| Crystal | Space group | Functional | Upper edge divided by lower edge of the lowest-frequency gap in the phonon spectrum computed with a machine-learning force field (1 without a gap) | Zero-point vibrational energy (ZPVE) from a machine-learning interatomic potential [meV atom⁻¹] | Vibrational entropy at 298 K from a machine-learning potential [J/(mol K)] |
|---|---|---|---|---|---|
| MoTeO<sub>6</sub> | R-3 | a learned potential, harmonic, on a structure that the potential relaxed and DFT didn't | 1.04 | 75.9 | 134.4 |